DFT results

formula, symmetry, method, remark, ω_max(Γ) [1/cm]
HgZn3SSe3, P3m1, r²SCAN, without LO-TO splitting, 313
TaCr2Ga, P4/mmm, PET-OMat-S (machine-learned potential), without LO-TO splitting, 276